rock-salt RbCl (Fm-3m); r2SCAN+rVV10; surface energy of the lowest termination of (111): 0.45 J/m²